DFT results

Compound; Symmetry; Method; Result
ZrN2; R-3m; a learned potential, on a structure that the potential relaxed and DFT didn't; "MLIP-relaxed volume (no DFT relaxation) 11.79 A^3/atom; E_f (MLIP energy and geometry, not DFT-relaxed) -0.681 eV atom⁻¹; machine-learned force field energy above the hull of competing phases (MLFF-optimised geometry, not optimised by DFT) 646 meV per atom"
Mg2HfZrSb4; P2/m; r²SCAN; average volume per atom 26 A^3/atom